{"formula": "LiZn2AlTe4", "sg": "I-42m", "xc": "r²SCAN+rVV10", "unit-cell volume [Å³]": 459.2, "number of atoms in the cell": 16, "volume per atom [Å³]": 28.70}
{"formula": "titanium niobium carbide TiNbC", "sg": "P3m1", "xc": "DFT-PBEsol", "unit-cell volume [Å³]": 39.65, "number of atoms in the cell": 3, "volume per atom [Å³]": 13.22}